According to PBEsol, NiAg$_2$Co$_3$ in C2/m has a density of states within about 0.2 eV of the Fermi energy of 1.024 states/eV per atom, a spin polarisation in the vicinity of the Fermi level of -65.62 %, a Hill shear modulus of 68.75 GPa, a Young's modulus (Voigt–Reuss–Hill average) of 182.6 GPa, a largest local spin magnetic moment μ$_{spin}$ of 1.735 μB and a Poisson's ratio (Hill) of 0.328.
According to r2SCAN, Mn3Ru in Immm has a largest on-site spin moment (sphere-integrated) of 3.68 μB.
According to r2SCAN, Sc2NiGeSi in C2/m has a DOS at the Fermi level of 0.44 per eV per atom.
At the r2SCAN+rVV10 shifted to the HSE06 gap level, ZrHSeBr in R3m shows a refractive index at 589 nm (E ⊥ c) of 3.10 and an index of refraction along c at a wavelength of 589 nm of 2.73.
At the r2SCAN level, Ni$_3$ScSi$_2$ (11-3) in C2/m shows a vacuum work function of 4.60 eV.
At the r2SCAN+rVV10 level, AlGaCaSe$_4$ in P4/nbm shows a splitting of the top two valence bands of 0.07 eV.
At the r2SCAN level, CsTlSe in P4/nmm shows a heat of formation of -0.87 eV/atom.
At the r2SCAN+rVV10 level, TaIn$_2$KCl$_8$ in P-1 shows a monolayer electron affinity χ of 4.67 eV, an out-of-plane distance between a layer's outermost nuclei of 3.09 Å, a basal spacing of the crystal of 5.08 Å and a shortest distance between atoms in adjacent layers of 3.36 Å.
In the lab, UCoAl (P-62m) shows a band gap of 0 eV (ZrNiAl type, a metal, no gap). According to PBEsol+SOC, UCoAl in P-62m has a calculated energy band gap of 0.00 eV.
According to r2SCAN, RuCa$_3$O$_6$ (10-11) in R-3 (CaO$_2$ termination above Ru) has a vacuum work function of 3.83 eV.
According to r2SCAN+rVV10, the ZrC(001)–Cd(0001) interface has a W$_{sep}$ of 1.49 J m-2, a work of adhesion (capped at twice the metal surface energy) of 0.92 J m-2, a contact angle θ of 0 ° and an interface distance d$_{int}$ of 2.88 Å.
At the r2SCAN+rVV10 level, Y5TeSe4 in C2/m shows a K$_0$ of 82 GPa.
At the r2SCAN level, GdZnPO in R-3m shows an effective mass of holes in the a–b plane of 0.38 m0 and a hole effective mass along [001] of 5.3 m0.
According to HSE06, PtY$_7$Br$_{12}$ in R-3 has a magnitude of the largest Y magnetic moment within atomic spheres of 0.31 μB.
According to r2SCAN shifted to the HSE06 gap, Rb3KF4 in Pm-3m has an absorption threshold for vertical transitions at α = 10 μm⁻¹ of 8.72 eV, an α$_{direct}$ at λ = 589 nm of 0.00 per μm and a maximum theoretical PV efficiency for a 0.5-micrometer-thick absorber (direct absorption only) of 0.0 %.
According to HSE06, GaAgSc in P-6m2 (+1.5% uniaxial strain parallel to [1-100]) has a lowest q = 0 optical phonon frequency ν$_{opt}$ (minus sign if imaginary) of 93.52 1/cm.
At the r2SCAN+rVV10 level, LaTlP$_2$Se$_6$ in P2$_1$/c shows a P 3p electron count per atom (filled states) of 3.0, a Se 4p electron count per atom (filled states) of 4.4 and a selenium 4p band centre (filled states only, valence band top at zero) of -2.29 eV.
At the r2SCAN+rVV10 with HSE06 band edges level, S vacancy in AgCd2InS4 in I-42m (in the growth that favours it most) shows a formation energy (charge +2, Fermi level at VBM) of 0.95 eV, a formation energy (charge 0, Fermi level at VBM) of 2.04 eV, a formation energy (charge -1, Fermi level at VBM) of 4.13 eV and a formation energy (charge -2, Fermi level at VBM) of 6.43 eV.
According to r2SCAN, WMn$_2$Si in Fm-3m has a Mn 3d PDOS at E$_F$ (states/eV/Mn atom) of 0.43, a W 5d PDOS at E$_F$ (states/eV/W atom) of 0.11 and a Si 3p PDOS at E$_F$ (states/eV/Si atom) of 0.009.
According to dielectric-dependent PBE0, a-Ga$_{0.5}$Si$_{0.5}$O$_{1.5}$N$_{0.17}$/4H-SiC (remark: a learned potential made the glass) has a calculated E$_g$ (insulator) of 6.356 eV.
According to r2SCAN, NaTbO2 in I41/amd has a vibrational free energy at 50 K of 51 meV atom⁻¹, a vibrational free energy at 100 K of 49 meV atom⁻¹, a vibrational free energy at 200 K of 38 meV atom⁻¹, a vibrational free energy at 298 K of 18 meV atom⁻¹, a vibrational free energy at 600 K of -83 meV atom⁻¹ and a vibrational free energy at 1000 K of -275 meV atom⁻¹.
According to r2SCAN, UTl$_2$F$_8$ in I4/mmm has an elastic constant C$_{11}$ of 17.0 GPa, an elastic constant C$_{12}$ of 16.5 GPa, an elastic constant C$_{13}$ of 19.7 GPa, an elastic constant C$_{33}$ of 37.1 GPa, an elastic constant C$_{44}$ of 6.2 GPa and an elastic constant C$_{66}$ of 4.2 GPa.
According to r2SCAN, Ba2ScGeO6 in Fm-3m has a L* value of 29, a color coordinate a* of -1, a b* of -11 and a chroma in the CIE L*a*b* colour space of 11.
At the r2SCAN level, Pd$_5$Ta in Cmmm shows an average volume per atom of 15.2 Å^3/atom.